Q: What does PBE give for SrI$_2$ (#62)?
A: The cell volume V is 539.5 Å³ and the number of atoms in the cell is 12.

Q: What does r2SCAN give for Pu$_2$NiCaN$_4$ (#63)?
A: The volume of the unit cell is 449.0 Å³, the number of formula units Z is 4 and the volume per atom is 14.03 Å³.

Q: What does PBEsol give for Co$_2$FeB (#62)?
A: The volume of the conventional unit cell (16 atoms) is 146.7 Å³.

Task: estimate the r2SCAN+rVV10 result for GaAl2Sb3 (Cc).
Answer: unit cell volume 694.8 Å³ and number of formula units Z 4

Q: What does PBEsol give for BeCo$_2$Ti (#225)?
A: The volume of the unit cell (Z = 4) is 169.2 Å³ and the volume per atom is 10.58 Å³.

Task: estimate the rev-vdW-DF2 result for PtCuAl4 (P4/mmm).
Answer: cell volume (6 atoms) 101.6 Å³

Q: What does SevenNet-l3i5 (machine-learned potential) give for CoLaO$_3$ (#74)?
A: The cell volume V is 240.6 Å³ and the number of atoms in the cell is 20.

Task: estimate the PBEsol result for α-Ga$_2$O$_3$.
Answer: unit cell volume (hexagonal axes, Z = 6) 292.1 Å³

Q: What does B3PW91 give for HgZnSTe (R3m)?
A: The unit cell volume (hexagonal axes) is 330.4 Å³ and the number of formula units Z is 3.

Task: estimate the r2SCAN result for TiHf$_3$O$_2$N$_4$ (#73).
Answer: unit-cell volume 968.8 Å³ and number of formula units Z 8

Task: estimate the r2SCAN+rVV10 result for Cr$_4$V$_5$ (#139).
Answer: volume of the unit cell (Z = 2) 219.6 Å³

Task: estimate the HSE06 result for Rb2HgNiCl6 (I4/mmm).
Answer: unit-cell volume 536.4 Å³ and number of formula units Z 2

Q: What does RPBE give for body-centered cubic Na?
A: The volume of the conventional unit cell is 77.16 Å³ and the number of atoms in the cell is 2.

Task: estimate the r2SCAN result for SnIr$_2$Sc$_3$Cs (#139).
Answer: cell volume V 856.0 Å³ and number of formula units Z 4

Task: estimate the PBEsol result for Li$_2$NaAsBr$_6$ (#148).
Answer: unit cell volume (hexagonal axes, 30 atoms) 797.2 Å³

Task: estimate the r2SCAN result for RhHfP (#62).
Answer: cell volume V 179.3 Å³, number of atoms in the cell 12 and volume per atom 14.94 Å³

Q: What does r2SCAN+rVV10 give for Cs2Ag2SnTe4 (Ibam)?
A: The cell volume V (36 atoms) is 1310 Å³.

Task: estimate the HSE06 result for Cu$_4$NiTa (#216).
Answer: unit cell volume 299.8 Å³ and number of formula units Z 4

Q: What does HSE06 give for CsGeBiI$_6$ (#163)?
A: The cell volume (18 atoms) is 934.6 Å³ and the volume per atom is 51.92 Å³.

Q: What does PBEsol give for AlLa$_2$ScO$_6$ (#146)?
A: The unit cell volume (hexagonal axes, 30 atoms) is 395.5 Å³.

Q: What does r2SCAN+rVV10 give for IrY$_2$LaI$_3$ (#11)?
A: The unit cell volume is 462.4 Å³ and the number of formula units Z is 2.

Task: estimate the PET-MAD-S 1.6 (machine-learned potential) result for cubic perovskite PbCsF$_3$.
Answer: unit cell volume (5 atoms) 112.7 Å³

Q: What does r2SCAN+rVV10 give for MgTe (Pm-3n)?
A: The unit-cell volume (12 atoms) is 497.5 Å³ and the volume per atom is 41.46 Å³.

Q: What does N12 give for MgCu2SiS4 (I-42m)?
A: The volume of the unit cell is 290.2 Å³ and the number of formula units Z is 2.

Task: estimate the PET-OMat-S (machine-learned potential) result for Hf$_2$Ni$_3$S$_2$ (#166).
Answer: volume of the unit cell (hexagonal axes, Z = 3) 309.5 Å³ and volume per atom 14.74 Å³

Q: What does r2SCAN+rVV10 give for NaKPo$_5$ (#8)?
A: The volume of the unit cell is 534.8 Å³ and the number of formula units Z is 2.

Task: estimate the r2SCAN result for ZnMn$_4$MgSe$_6$ (#38).
Answer: unit-cell volume 575.8 Å³ and number of formula units Z 2

Q: What does PET-OMAD-S (machine-learned potential) give for Tl$_9$ScLa$_2$ (#164)?
A: The unit cell volume (Z = 1) is 317.5 Å³ and the volume per atom is 26.46 Å³.

Task: estimate the r2SCAN+rVV10 result for Mg$_2$SbI (#122).
Answer: volume of the unit cell 568.6 Å³ and number of atoms in the cell 16

Task: estimate the PBE result for IrPd$_5$GeSi$_2$ (#38).
Answer: volume of the conventional unit cell (Z = 2) 268.2 Å³

Task: estimate the PBEsol result for In$_2$Ga$_2$PBi$_3$ (#25).
Answer: volume of the conventional unit cell 250.1 Å³, number of formula units Z 1 and volume per atom 31.26 Å³

Task: estimate the r2SCAN result for Zn$_3$Cu$_2$AuHf$_3$ (#189).
Answer: conventional cell volume (Z = 1) 147.4 Å³